Computed values

TlNiS (space group P21/c)
functional: r2SCAN+rVV10
color coordinate L*: 73
a* (CIELAB colour): -3
b* (CIELAB color): 2
CIELAB chroma C*: 3

Zr6Zn5Sn (space group Immm)
functional: r2SCAN meta-GGA
color coordinate L*: 75
a* (CIELAB colour): 2
b* (CIELAB color): 0.00
CIELAB chroma C*: 2